With r²SCAN, we obtain for Li₂ZnGeO₄ (space group Pmn2₁, orthorhombic) a highest phonon frequency of 803 cm-1, a highest longitudinal phonon frequency at gamma of 803 cm-1, a mean phonon frequency of 405 cm-1, a Debye temperature of the mean phonon frequency of 776 K, a widest phonon gap of 70 cm-1 and a zero point energy of 75.3 meV/atom. With r2SCAN+rVV10, we obtain for alpha-PtO₂ (space group P3̄m1, trigonal) a highest phonon frequency of 652 cm-1, a highest longitudinal phonon frequency at gamma of 652 cm-1, a mean phonon frequency of 430 cm-1, a Debye temperature of the mean phonon frequency of 824 K, a widest phonon gap of 154 cm-1 and a zero point energy of 79.9 meV/atom. With r2SCAN+rVV10, we obtain for BaSr₂S₃ (space group P3̄m1, trigonal) a highest phonon frequency of 281 cm-1, a highest longitudinal phonon frequency at gamma of 281 cm-1, a mean phonon frequency of 153 cm-1, a Debye temperature of the mean phonon frequency of 293 K, a widest phonon gap of 8 cm-1 and a zero point energy of 28.4 meV/atom. Calculations on tau-Hf₃Ni₂₀B₆ with r²SCAN yield a highest phonon frequency of 541 cm-1, a mean phonon frequency of 262 cm-1, a Debye temperature of the mean phonon frequency of 502 K, a widest phonon gap of 124 cm-1, a zero point energy of 48.7 meV/atom and an isochoric specific heat at 298 K of 0.350 J/(g K). Calculations on CuGaF6 (space group R-3) with r²SCAN yield a highest phonon frequency of 637 cm-1, a mean phonon frequency of 313 cm-1, a Debye temperature of the mean phonon frequency of 601 K, a widest phonon gap of 33 cm-1, a zero point energy of 58.3 meV/atom and an isochoric specific heat at 298 K of 0.655 J/(g K). Calculations on Ba₄GeP (space group P4/mmm, tetragonal) with r²SCAN yield a highest phonon frequency of 183 cm-1, a mean phonon frequency of 88 cm-1, a Debye temperature of the mean phonon frequency of 169 K, a widest phonon gap of 29 cm-1, a zero point energy of 16.3 meV/atom and an isochoric specific heat at 298 K of 0.225 J/(g K). With r2SCAN+rVV10, we obtain for InSbSe₂ (space group R3̄m, rhombohedral) (remark: may be too low, without LO-TO splitting) a highest phonon frequency of 174 cm-1. Calculations on Ag2FeF5 (space group Immm) with r2SCAN+U yield a highest phonon frequency of 575 cm-1, a highest longitudinal phonon frequency at gamma of 565 cm-1, a mean phonon frequency of 221 cm-1, a Debye temperature of the mean phonon frequency of 423 K, a widest phonon gap of 0 cm-1 and a zero point energy of 41.1 meV/atom. Calculations on BaAg₂SnSe₃S (space group P1, triclinic) with r2SCAN+rVV10 yield a highest phonon frequency of 351 cm-1, a highest longitudinal phonon frequency at gamma of 351 cm-1, a mean phonon frequency of 123 cm-1, a Debye temperature of the mean phonon frequency of 237 K, a widest phonon gap of 83 cm-1 and a zero point energy of 22.9 meV/atom. Calculations on MgRu₂O₈ (space group P1, triclinic) with r2SCAN+rVV10 (remark: may be too low, without LO-TO splitting) yield a highest phonon frequency of 978 cm-1. Calculations on HgCdS2 (space group P-4m2) with r2SCAN+rVV10 yield a highest phonon frequency of 300 cm-1, a mean phonon frequency of 162 cm-1, a Debye temperature of the mean phonon frequency of 310 K, a widest phonon gap of 74 cm-1, a zero point energy of 30.0 meV/atom and an isochoric specific heat at 298 K of 0.247 J/(g K). Calculations on Nd2Te3 (space group Pnma) with r2SCAN+rVV10 (remark: may be too low, without LO-TO splitting) yield a highest phonon frequency of 166 cm-1. With r²SCAN, we obtain for LaNbO4 (space group P2/c) a highest phonon frequency of 823 cm-1, a highest longitudinal phonon frequency at gamma of 823 cm-1, a mean phonon frequency of 343 cm-1, a Debye temperature of the mean phonon frequency of 658 K, a widest phonon gap of 0 cm-1 and a zero point energy of 63.8 meV/atom. Calculations on KGaP4O12 (space group C2/m) with r²SCAN yield a highest phonon frequency of 1344 cm-1, a highest longitudinal phonon frequency at gamma of 1333 cm-1, a mean phonon frequency of 520 cm-1, a Debye temperature of the mean phonon frequency of 998 K, a widest phonon gap of 89 cm-1 and a zero point energy of 96.8 meV/atom. With r2SCAN+rVV10, we obtain for SbAs₂P (space group Pm, monoclinic) (remark: may be too low, without LO-TO splitting) a highest phonon frequency of 330 cm-1. Calculations on double perovskite Sr₂FeSbO₆ (space group P2₁/c, monoclinic) with r2SCAN+U yield a highest phonon frequency of 764 cm-1, a mean phonon frequency of 316 cm-1, a Debye temperature of the mean phonon frequency of 606 K, a widest phonon gap of 73 cm-1, a zero point energy of 58.8 meV/atom and an isochoric specific heat at 298 K of 0.447 J/(g K). Calculations on HgZnS₂ (space group Pna2₁, orthorhombic) with r²SCAN yield a highest phonon frequency of 329 cm-1, a highest longitudinal phonon frequency at gamma of 329 cm-1, a mean phonon frequency of 179 cm-1, a Debye temperature of the mean phonon frequency of 343 K, a widest phonon gap of 56 cm-1 and a zero point energy of 33.2 meV/atom. Calculations on Hg2ZnS3 (space group Cmc21) with r²SCAN yield a highest phonon frequency of 315 cm-1, a highest longitudinal phonon frequency at gamma of 315 cm-1, a mean phonon frequency of 167 cm-1, a Debye temperature of the mean phonon frequency of 320 K, a widest phonon gap of 43 cm-1 and a zero point energy of 31.1 meV/atom. With r2SCAN+rVV10, we obtain for (O₂)PdF₅ (space group P1, triclinic) (remark: has imaginary modes; may be too low, without LO-TO splitting) a highest phonon frequency of 1748 cm-1. With r2SCAN+rVV10, we obtain for BaSb₃ (space group C2/m, monoclinic) a highest phonon frequency of 170 cm-1, a mean phonon frequency of 97 cm-1, a Debye temperature of the mean phonon frequency of 185 K, a widest phonon gap of 18 cm-1, a zero point energy of 18.0 meV/atom and an isochoric specific heat at 298 K of 0.194 J/(g K). Calculations on BaCuV₂O₇ (space group Pnma, orthorhombic) with r²SCAN yield a highest phonon frequency of 1062 cm-1, a highest longitudinal phonon frequency at gamma of 1062 cm-1, a mean phonon frequency of 372 cm-1, a Debye temperature of the mean phonon frequency of 714 K, a widest phonon gap of 217 cm-1 and a zero point energy of 69.2 meV/atom. With r²SCAN, we obtain for tetragonal LaOF a highest phonon frequency of 545 cm-1, a highest longitudinal phonon frequency at gamma of 544 cm-1, a mean phonon frequency of 251 cm-1, a Debye temperature of the mean phonon frequency of 481 K, a widest phonon gap of 0 cm-1 and a zero point energy of 46.7 meV/atom. With r²SCAN, we obtain for Na₂CoS₂ (space group Ibam, orthorhombic) a highest phonon frequency of 341 cm-1, a highest longitudinal phonon frequency at gamma of 339 cm-1, a mean phonon frequency of 178 cm-1, a Debye temperature of the mean phonon frequency of 341 K, a widest phonon gap of 24 cm-1 and a zero point energy of 33.0 meV/atom. With r²SCAN, we obtain for Zr₂Pd₂GaBi (space group I4̄2d, tetragonal) a highest phonon frequency of 225 cm-1, a highest longitudinal phonon frequency at gamma of 225 cm-1, a mean phonon frequency of 147 cm-1, a Debye temperature of the mean phonon frequency of 282 K, a widest phonon gap of 0 cm-1 and a zero point energy of 27.3 meV/atom. With r2SCAN+rVV10, we obtain for Zn₂Sn₂Sb₃P (space group C2, monoclinic) a highest phonon frequency of 328 cm-1, a highest longitudinal phonon frequency at gamma of 328 cm-1, a mean phonon frequency of 150 cm-1, a Debye temperature of the mean phonon frequency of 287 K, a widest phonon gap of 98 cm-1 and a zero point energy of 27.8 meV/atom. With r²SCAN, we obtain for L12 Fe₃Ga a highest phonon frequency of 314 cm-1, a mean phonon frequency of 205 cm-1, a Debye temperature of the mean phonon frequency of 394 K, a widest phonon gap of 0 cm-1, a zero point energy of 38.2 meV/atom and an isochoric specific heat at 298 K of 0.386 J/(g K). Calculations on FeGeOTe (space group P2₁2₁2₁, orthorhombic) with r²SCAN (remark: has imaginary modes; may be too low, without LO-TO splitting) yield a highest phonon frequency of 628 cm-1. Calculations on Ca2MnFeO5 (space group Pnma) with r2SCAN+U yield a highest phonon frequency of 764 cm-1, a mean phonon frequency of 332 cm-1, a Debye temperature of the mean phonon frequency of 637 K, a widest phonon gap of 28 cm-1, a zero point energy of 61.7 meV/atom and an isochoric specific heat at 298 K of 0.657 J/(g K). Calculations on BaCu2S2 (space group I4/mmm) with r²SCAN yield a highest phonon frequency of 296 cm-1, a mean phonon frequency of 143 cm-1, a Debye temperature of the mean phonon frequency of 274 K, a widest phonon gap of 14 cm-1, a zero point energy of 26.5 meV/atom and an isochoric specific heat at 298 K of 0.361 J/(g K). Calculations on TiFeRuGe (space group F4̄3m, cubic) with r²SCAN yield a highest phonon frequency of 364 cm-1, a highest longitudinal phonon frequency at gamma of 350 cm-1, a mean phonon frequency of 226 cm-1, a Debye temperature of the mean phonon frequency of 434 K, a widest phonon gap of 0 cm-1 and a zero point energy of 42.1 meV/atom. With r²SCAN, we obtain for InV3O9 (space group C2/c) a highest phonon frequency of 1044 cm-1 and a highest longitudinal phonon frequency at gamma of 1044 cm-1. Calculations on ZnBeS₂ (space group P3m1, trigonal) with r²SCAN yield a highest phonon frequency of 625 cm-1, a highest longitudinal phonon frequency at gamma of 625 cm-1, a mean phonon frequency of 295 cm-1, a Debye temperature of the mean phonon frequency of 565 K, a widest phonon gap of 19 cm-1 and a zero point energy of 54.8 meV/atom.